Sc6TeO12 (R-3) by GGA-PBEsol → unit-cell volume (hexagonal axes, 57 atoms) 640.8 Å³
HgPSe2S (P-1) by r2SCAN+rVV10 → unit-cell volume (10 atoms) 256.6 Å³
AuRh (P-6m2) by r2SCAN+rVV10 → unit-cell volume (2 atoms) 31.41 Å³
Sr2PtAuGa12 (I4/mmm) by PET-OMAD-S (machine-learned potential) → unit-cell volume (Z = 2) 623.8 Å³, volume per atom 19.49 Å³
Ho2CCl2 (R-3m) by HSE06+D3 → unit-cell volume (hexagonal axes) 307.3 Å³, number of formula units Z 3
Li2MgSiO4 (I-4) by r2SCAN meta-GGA → unit-cell volume 164.2 Å³, number of formula units Z 2
AuBi8Sb (C222) by SevenNet-l3i5 (machine-learned potential) → unit-cell volume (Z = 2) 643.9 Å³, volume per atom 32.20 Å³
Ir3Al4 (C2/m) by r2SCAN meta-GGA → unit-cell volume 207.4 Å³, number of atoms in the cell 14, volume per atom 14.81 Å³
Nb2TiNi (P4mm) by MACE-MPA-0 (machine-learned potential) → unit-cell volume 64.04 Å³, number of atoms in the cell 4, volume per atom 16.01 Å³
HgFI (P-4m2) by PBE+D3(BJ) → unit-cell volume (Z = 2) 160.4 Å³
TaNiRh (P63/mmc) by r2SCAN meta-GGA → unit-cell volume 82.86 Å³, number of atoms in the cell 6
Pd2As (C2/c) by GGA-PBEsol → unit-cell volume 187.3 Å³, number of formula units Z 4
YI3O9 (P21/c) by HSE06 hybrid DFT (remark: doubtful: the cell isn't fully relaxed) → unit-cell volume 836.5 Å³, number of formula units Z 4
SiC (P-6m2) by r2SCAN meta-GGA → unit-cell volume 43.98 Å³, number of formula units Z 2, volume per atom 11.00 Å³
LiMgAlF6 (P312) by r2SCAN meta-GGA → unit-cell volume 93.51 Å³, number of atoms in the cell 9
CaPt2InSi (P4/nmm) by r2SCAN meta-GGA → unit-cell volume (Z = 2) 194.9 Å³
PbSe (I4/m) by GGA-PBE → unit-cell volume 627.0 Å³, number of atoms in the cell 16
Sr2YLuAg2Se6 (Cm) by SevenNet-l3i5 (machine-learned potential) → unit-cell volume 631.0 Å³, number of atoms in the cell 24
4H-SnS2 by DFT-LDA → unit-cell volume (6 atoms) 131.0 Å³, volume per atom 21.84 Å³
CsRb3Ni2O4 (Amm2) by BEEF-vdW → unit-cell volume 510.7 Å³, number of formula units Z 2, volume per atom 25.53 Å³
AcPdBiSb (P4/nmm) by r2SCAN meta-GGA → unit-cell volume 230.9 Å³, number of atoms in the cell 8
AgGaGeSe4 (I-4) by ωB97X → unit-cell volume (Z = 2) 367.5 Å³
Ni3NF12 (Im-3m) by PBE+U → unit-cell volume (Z = 2) 437.1 Å³, volume per atom 13.66 Å³
Ge2WO5 (C2/m) by PET-MAD-S 1.6 (machine-learned potential) → unit-cell volume 485.0 Å³, number of atoms in the cell 32
Cu2ZnGeO4 (Pmn21) by r2SCAN+rVV10 → unit-cell volume (16 atoms) 183.5 Å³
Ba2CuAu6Ge (R-3m) by r2SCAN meta-GGA → unit-cell volume (hexagonal axes) 723.0 Å³, number of formula units Z 3
TiTe (Pnma) by DFT-LDA → unit-cell volume 163.2 Å³, number of formula units Z 4
Sc2AgTiN4 (P-6m2) by GGA-PBEsol → unit-cell volume (Z = 1) 101.8 Å³
Mg2Hg2S3Se (R3m) by HSE06 hybrid DFT → unit-cell volume (hexagonal axes, 24 atoms) 603.0 Å³
Ba4As2S (Fd-3m) by PET-OMat-S+D3(BJ) (machine-learned potential) → unit-cell volume 2433 Å³, number of formula units Z 8
Nb5VAl2 (I4/mmm) by r2SCAN meta-GGA → unit-cell volume (Z = 2) 269.9 Å³
Cd5HgS3Se3 (Cm) by Stillinger-Weber (force field) → unit-cell volume 631.0 Å³, number of formula units Z 2